DFT results

HSE06 hybrid DFT gives rhombohedral BaGeN (R-3m) a volume of the unit cell (hexagonal axes, 18 atoms) of 456.8 Å³ and a volume per atom of 25.38 Å³.

DFT (PBEsol) gives hexagonal Ag<sub>3</sub>Cu intermetallic (P6<sub>3</sub>/mmc) a volume of the conventional unit cell of 123.4 Å³, a number of atoms in the cell of 8 and a volume per atom of 15.43 Å³.